First-principles data

Q: What does MS2 give for MgZrPdGa (#216)?
A: The conventional cell volume (16 atoms) is 279.0 Å³.

Q: What does EAM (force field) give for Ti3Mo3PtAl (R3)?
A: The volume of the unit cell (hexagonal axes) is 403.9 Å³, the number of formula units Z is 3 and the volume per atom is 16.83 Å³.

Task: estimate the r²SCAN result for MoIr7 (#225).
Answer: cell volume (Z = 4) 457.9 Å³

Task: estimate the rigid-ion Morse (force field) result for scheelite zirconium orthogermanate.
Answer: unit cell volume 252.9 Å³, number of atoms in the cell 24 and volume per atom 10.54 Å³

Task: estimate the PBE result for BTaO4 (I41/amd).
Answer: volume of the conventional unit cell 217.9 Å³, number of formula units Z 4 and volume per atom 9.080 Å³

Task: estimate the CHGNet 0.3.0 (machine-learned potential) result for hcp elemental cadmium.
Answer: cell volume (2 atoms) 45.26 Å³

Q: What does PBE give for HoCoB4 (#55)?
A: The volume of the unit cell (24 atoms) is 225.4 Å³.

Q: What does HSEsol give for CsTlSn2Se6 (#1)?
A: The unit cell volume is 321.1 Å³ and the number of atoms in the cell is 10.

Q: What does r2SCAN+rVV10 give for Cu3AlAs2 (#39)?
A: The volume of the unit cell (Z = 4) is 364.8 Å³ and the volume per atom is 15.20 Å³.

Task: estimate the PBEsol result for K2Hg2AsSb (P-6m2).
Answer: unit cell volume 191.0 Å³ and number of formula units Z 1

Task: estimate the r²SCAN result for YFe3Al2 (#191).
Answer: cell volume (Z = 1) 94.20 Å³

Q: What does HSE06 give for thallium(I) astatide (TlAt) (#225)?
A: The volume of the unit cell is 373.0 Å³ and the number of atoms in the cell is 8.

Q: What does PET-MAD-S 1.6 (machine-learned potential) give for ZrCuIn5 (#123)?
A: The conventional cell volume is 152.4 Å³ and the number of atoms in the cell is 7.

Task: estimate the r2SCAN+rVV10 result for NaSrBi (P63/mmc).
Answer: volume of the conventional unit cell (6 atoms) 198.1 Å³ and volume per atom 33.01 Å³

Q: What does r²SCAN give for Lu15ScO24 (#5)?
A: The unit cell volume (Z = 2) is 1102 Å³.

Task: estimate the PET-OMat-S (machine-learned potential) result for UAu2 (#191) (remark: not the ground state).
Answer: unit cell volume (3 atoms) 61.98 Å³

Q: What does PBEsol give for CdAl2Te4 (P-42m)?
A: The unit-cell volume is 222.0 Å³ and the number of atoms in the cell is 7.

Task: estimate the PET-OMat-S (machine-learned potential) result for Pt2PdNi3 (P3m1).
Answer: unit-cell volume (Z = 1) 80.62 Å³ and volume per atom 13.44 Å³

Task: estimate the r²SCAN result for Ca3Rh4Ga4 (#217).
Answer: cell volume V 437.6 Å³ and number of atoms in the cell 22

Q: What does r2SCAN+U+rVV10 give for CaMnO4H3 (#2)?
A: The unit cell volume is 83.16 Å³ and the number of atoms in the cell is 9.

Q: What does r2SCAN+rVV10 give for NaSr3TaO6 (#167)?
A: The volume of the unit cell (hexagonal axes) is 949.7 Å³ and the number of formula units Z is 6.

Task: estimate the LDA result for sulfurous anhydride (SO2) (#225).
Answer: unit-cell volume (Z = 4) 114.5 Å³

Q: What does r2SCAN+U give for Cr3W(PO4)6 (#1)?
A: The volume of the unit cell (34 atoms) is 429.4 Å³.

Task: estimate the r2SCAN+rVV10 result for VNi2Zn3 (#123).
Answer: cell volume V (6 atoms) 72.26 Å³ and volume per atom 12.04 Å³